When the potassium barium cerium sulfide K₂BaCeS₄ (Imma) is calculated with r²SCAN+rVV10, the volume is 29.3 Å³ per atom.
We ran r²SCAN on intermetallic Sr₂Pd₃ (Cmce) and found that its volume is 23.4 Å³ per atom.
When As1 O6 Te1 Tl1 (Imma) is calculated with r²SCAN, the volume is 13.1 Å³ per atom.
When As1 B3 Ga1 N3 (P3m1) is calculated with DFT-LDA, the volume is 9.0 Å³ per atom.